Calculated properties

According to HSE06 hybrid DFT, rhombohedral MnZrCl6 (space group R-3, No. 148) has a computed least direct gap of 3.99 eV.